Within r2SCAN+rVV10, orthorhombic Sr4Bi2N (Cmmm) is found to have a states at the Fermi level of 0.54 per eV per atom.
hexagonal Ca2NI (P6_3/mmc) (at 300 K) was studied in DFT (r2SCAN), where its frequency below which heat is carried in 100 nm grains (50%) equals 86 cm-1 and its frequency below which heat is carried in 100 nm grains (90%) equals 216 cm-1.
Within r2SCAN+rVV10, cubic CaLa3Bi4 (Pm-3m) is found to have a volume of 35.9 Å³/atom.
Within DFT (r2SCAN), Eu5Ge3 (I4/mcm) is found to have an electrons per atom (filled shells, Eu 5d) of 1.5, a band centre from the Fermi level (filled shells, Eu 5d) of -1.92 eV, an electrons per atom (filled shells, Eu 4f) of 6.8, a band centre from the Fermi level (filled shells, Eu 4f) of -0.36 eV, an electrons per atom (filled shells, Ge 4s) of 1.3 and a band centre from the Fermi level (filled shells, Ge 4s) of -7.73 eV.